formula	symmetry	method	magnetic moment [μB per atom]
BaNb8O14	Pbam	DFT-r2SCAN	0.00
NbNi3Se4	P-43m	DFT-r2SCAN	0.38
MgRu4V3	P4/mmm	DFT-r2SCAN	0.09
BiO7Sr4	P21	DFT-r2SCAN	0.08